We ran PET-OMat-S (machine-learned potential) on Y₄CoRh₅Sn₄ (space group Pm) and found that its unit-cell volume is 283.0 Å³ and its number of formula units Z is 1.
We ran MS-B86bl on Al₄N₃P (space group Cm) and found that its unit-cell volume is 204.9 Å³, its number of atoms in the cell is 16 and its volume per atom is 12.81 Å³.
We ran PBE on shandite Co₃Sn₂S₂ and found that its unit-cell volume (hexagonal axes) is 331.4 Å³, its number of atoms in the cell is 21 and its volume per atom is 15.78 Å³.
We ran HSE06 on Zr₃AlN (space group Cmcm) and found that its unit-cell volume is 346.5 Å³, its number of atoms in the cell is 20 and its volume per atom is 17.33 Å³.